{"formula": "RbHB2P2O9", "sg": "P21/c", "case": "temperature: 300 K", "xc": "r2SCAN", "cubic anharmonic force as a percentage of the harmonic force at classical thermal displacements": 13}
{"formula": "Cu2MnAlTe4", "sg": "I-42m", "xc": "r2SCAN+SOC", "m_orb(Cu) for M ∥ c [μ_B]": -0.003, "orbital moment μ_L of Cu for spins parallel to the a axis [μ_B]": -0.008}
{"formula": "TiCoRhAl", "sg": "F-43m", "xc": "r2SCAN", "C11 [GPa]": 294, "C12 [GPa]": 140, "C44 [GPa]": 123}
{"formula": "Li2Cu2TeO6", "sg": "C2/m", "xc": "r2SCAN", "B/G": 1.63, "longitudinal sound velocity v_L [km s⁻¹]": 5.26, "transverse acoustic velocity [km s⁻¹]": 3.06, "average acoustic velocity [km s⁻¹]": 3.39, "T_Debye [K]": 458, "κ_L,min [W/(m K)]": 1.3}
{"formula": "KNaTeO3", "sg": "P-3", "xc": "r2SCAN", "hole effective mass in the ab plane [mₑ]": 4.1, "hole effective mass along the c axis [mₑ]": 1.4}
{"formula": "(010)-oriented LiC2HO2 surface", "sg": "P-1", "case": "d_slab = 14.1 Å", "xc": "r2SCAN+rVV10", "calculated direct band gap [eV]": 3.440}
{"formula": "Ru3Rh", "sg": "P63/mmc", "xc": "r2SCAN", "ruthenium 4d occupation number per atom": 7.1, "E_F-referenced center of mass of the occupied Ru 4d partial DOS [eV]": -3.33, "rhodium 4d occupation number per atom": 8.1, "E_F-referenced center of mass of the occupied Rh 4d partial DOS [eV]": -3.65}
{"formula": "Pb (001)–C40-structured TaSi2 (0001) interface", "xc": "r2SCAN+rVV10", "reversible work per unit area to separate the interface into two free surfaces [J m-2]": 1.56, "effective work of adhesion min(W_sep, 2γ_metal) [J m-2]": 0.93, "Young–Dupré contact angle [°]": 0, "interfacial spacing d [Å]": 2.43}
{"formula": "Ru3PtGa4", "sg": "R-3m", "xc": "OFR2", "D(E) averaged from about 0.4 eV below to about 0.4 eV above E_F [states/eV per atom]": 0.387}
{"formula": "K2Sb(SO4)F3", "sg": "P212121", "xc": "r2SCAN shifted to the HSE06 gap", "direct absorption onset at α = 1 μm⁻¹ [eV]": 6.28, "calculated absorption onset energy minus bandgap [eV]": 0.03, "direct absorption onset at α = 10 μm⁻¹ [eV]": 6.28, "absorption coefficient at 589 nm from direct transitions [per μm]": 0.00, "photovoltaic efficiency limit of a 0.5 μm film from direct optical transitions [%]": 0.0}
{"formula": "AgV2Br6", "sg": "P-31m", "xc": "r2SCAN+U+rVV10", "Ag 4d contribution to N(E_F) in states per eV per Ag atom": 0.054, "V 3d contribution to N(E_F) in states per eV per V atom": 1.49, "Br 4p contribution to N(E_F) in states per eV per Br atom": 0.11}
{"formula": "ordered Ba0.5Ca0.5AuAl", "sg": "P-3m1", "xc": "r2SCAN", "interband part of Im ε(ω) at a photon energy of 3 eV": 4.4, "interband part of Im ε(ω) at a photon energy of 5 eV": 5.3}